Computed values

monoclinic zirconium dioxide, complex of Nb replacing Zr and N replacing O by PBE0 (remark: N_O–Nb_Zr(+6) may not be converged) -> binding energy (positive if they attract) (N_O(+5) + Nb_Zr(+1) → N_O–Nb_Zr(+6)) -0.38 eV
IGZO (P2/m), complex of a Ga vacancy and Li replacing Zn, ordered alloy by HSE06 (remark: the host may rearrange around Li_Zn–v_Ga(+1); Li_Zn–v_Ga can rearrange into a lower defect; the host may rearrange around v_Ga(0); v_Ga can rearrange into a lower defect) -> binding energy (positive if they attract) (Li_Zn(+1) + v_Ga(0) → Li_Zn–v_Ga(+1)) 2.19 eV
beta-gallium(III) oxide, complex of Zn replacing Ga and Mg replacing Ga by HSE06 -> binding energy (positive if they attract) (Fermi level at mid-gap) -0.43 eV, binding energy (positive if they attract) (Fermi level at the conduction band's bottom) -0.43 eV, binding energy (positive if they attract) (between neutral defects) 0.39 eV
diamond cubic silicon (Fd-3m), complex of substitutional Sb and substitutional Al by HSE06 -> binding energy (positive if they attract) (Al_Si(-1) + Sb_Si(+1) → Al_Si–Sb_Si(0)) 0.65 eV
polar orthorhombic hafnia (Pca2₁), complex of Si replacing Hf and F replacing O by HSE06 (remark: some electrons of F_O–Si_Hf(-3) may be the host's own) -> binding energy (positive if they attract) (F_O(-1) + Si_Hf(-2) → F_O–Si_Hf(-3)) 0.89 eV
wurtzite GaN (P63mc), S on N's site next to Zn on Ga's site by HSE06 -> binding energy (positive if they attract) (S_N(+1) + Zn_Ga(-1) → S_N–Zn_Ga(0)) 0.84 eV
α-quartz silica, complex of F at an interstitial site and Mg replacing Si by PBE0 (remark: Mg_Si–F_i(-3) may not be converged; Mg_Si–F_i can rearrange into a lower defect; F_i can rearrange into a lower defect) -> binding energy (positive if they attract) (Mg_Si(-2) + F_i(-1) → Mg_Si–F_i(-3)) -1.22 eV
cubic Y2O3 (Ia-3), Si on Y's site next to Si on Y's site by PBE0 (remark: the host may rearrange around Si_Y–Si_Y(0)) -> binding energy (positive if they attract) (Si_Y(-1) + Si_Y(+1) → Si_Y–Si_Y(0)) 1.09 eV
hexagonal boron nitride, complex of a N vacancy and B on the N site by PBE0 (remark: B_N–v_N(-1) has rearranged away from the named sites) -> binding energy (positive if they attract) (B_N(-1) + v_N(0) → B_N–v_N(-1)) 1.81 eV
HfZrO4 (Pc), W on Hf's site next to Y on Zr's site, an ordered alloy by PBE0 (remark: some electrons of W_Hf–Y_Zr(-4) may be the host's own; some electrons of W_Hf(-3) may be the host's own) -> binding energy (positive if they attract) (W_Hf(-3) + Y_Zr(-1) → W_Hf–Y_Zr(-4)) -0.31 eV
hexagonal lanthana, complex of Y replacing La and Ge replacing La by HSE06 (remark: the host may rearrange around Ge_La–Y_La(-3)) -> binding energy (positive if they attract) (Ge_La(-3) + Y_La(0) → Ge_La–Y_La(-3)) 0.15 eV